r²SCAN run on layered perovskite distrontium iridium tetroxide, temperature: 300 K finished: median free path ℓ of the phonons that carry heat = 17 nm, thermal-conductivity-weighted median phonon group velocity = 2.5 km/s, thermal-conductivity-weighted median phonon lifetime = 5.9 ps
r2SCAN+U run on La2CoFeO6 in No. 148, temperature: 600 K finished: median free path ℓ of the phonons that carry heat = 1.6 nm, thermal-conductivity-weighted median phonon group velocity = 2.5 km/s, thermal-conductivity-weighted median phonon lifetime = 0.80 ps
r²SCAN run on Sr2VO4Cl in Pbcm, at 300 K finished: median free path ℓ of the phonons that carry heat = 11 nm, thermal-conductivity-weighted median phonon group velocity = 2.2 km/s, thermal-conductivity-weighted median phonon lifetime = 4.8 ps
r²SCAN run on LaAgOSe in P4/nmm, at 300 K finished: median free path ℓ of the phonons that carry heat = 3.2 nm, thermal-conductivity-weighted median phonon group velocity = 2.2 km/s, thermal-conductivity-weighted median phonon lifetime = 1.1 ps
r²SCAN run on CaRuO4 in No. 2, temperature: 600 K finished: median free path ℓ of the phonons that carry heat = 5.1 nm, thermal-conductivity-weighted median phonon group velocity = 2.7 km/s, thermal-conductivity-weighted median phonon lifetime = 1.7 ps
r2SCAN+U run on CaCrP2O7 in No. 2, temperature: 600 K finished: median free path ℓ of the phonons that carry heat = 6.0 nm, thermal-conductivity-weighted median phonon group velocity = 3.1 km/s, thermal-conductivity-weighted median phonon lifetime = 1.8 ps
r2SCAN+rVV10 run on CuSn2As3 in No. 9, temperature: 600 K finished: median free path ℓ of the phonons that carry heat = 80 nm, thermal-conductivity-weighted median phonon group velocity = 2.1 km/s, thermal-conductivity-weighted median phonon lifetime = 36 ps
r²SCAN run on Sr3Ga3Ge2TaO14 in P321, at 300 K finished: median free path ℓ of the phonons that carry heat = 11 nm, thermal-conductivity-weighted median phonon group velocity = 2.3 km/s, thermal-conductivity-weighted median phonon lifetime = 5.1 ps
r2SCAN+U run on BaNi3FeO8 in No. 12, temperature: 600 K finished: median free path ℓ of the phonons that carry heat = 11 nm, thermal-conductivity-weighted median phonon group velocity = 3.7 km/s, thermal-conductivity-weighted median phonon lifetime = 2.7 ps
r²SCAN run on dihafnium sulfide in No. 194, temperature: 600 K finished: median free path ℓ of the phonons that carry heat = 46 nm, thermal-conductivity-weighted median phonon group velocity = 1.8 km/s, thermal-conductivity-weighted median phonon lifetime = 23 ps
r²SCAN run on Cu2ZnSiSe3S in No. 8, temperature: 300 K finished: median free path ℓ of the phonons that carry heat = 160 nm, thermal-conductivity-weighted median phonon group velocity = 2.5 km/s, thermal-conductivity-weighted median phonon lifetime = 56 ps
r2SCAN+U run on AgMgNiF6 in No. 15, temperature: 300 K finished: median free path ℓ of the phonons that carry heat = 17 nm, thermal-conductivity-weighted median phonon group velocity = 2.3 km/s, thermal-conductivity-weighted median phonon lifetime = 7.5 ps
r²SCAN run on Ba6Lu2W3O18 in No. 166, temperature: 300 K finished: median free path ℓ of the phonons that carry heat = 14 nm, thermal-conductivity-weighted median phonon group velocity = 2.3 km/s, thermal-conductivity-weighted median phonon lifetime = 6.6 ps
r²SCAN run on MgMnVS4 in No. 44, temperature: 300 K finished: median free path ℓ of the phonons that carry heat = 56 nm, thermal-conductivity-weighted median phonon group velocity = 3.2 km/s, thermal-conductivity-weighted median phonon lifetime = 15 ps
r2SCAN+U run on CrSbO4 in Cmmm, at 600 K finished: median free path ℓ of the phonons that carry heat = 36 nm, thermal-conductivity-weighted median phonon group velocity = 4.2 km/s, thermal-conductivity-weighted median phonon lifetime = 8.0 ps
r²SCAN run on BaVN2 in No. 64, temperature: 300 K finished: median free path ℓ of the phonons that carry heat = 9.7 nm, thermal-conductivity-weighted median phonon group velocity = 2.5 km/s, thermal-conductivity-weighted median phonon lifetime = 5.4 ps